| Crystal | Symmetry | Theory | Result |
|---|---|---|---|
| W5Si3 | I4/mcm | DFT-r2SCAN | ΔE_H2O* (r2SCAN) -0.95 eV |
| Mg2Pt13Ag5(0001) | R-3m | DFT-r2SCAN | ΔE_H2O* (r2SCAN) -0.33 eV; ΔE_NH3* (r2SCAN) -0.87 eV; r²SCAN relative adsorption energy ΔΔE_ads(H2O − NH3) 0.54 eV |